According to EAM (force field), hexagonal Cu2 Ti1 (#191) has a unit-cell volume (Z = 1) of 42.07 Å³.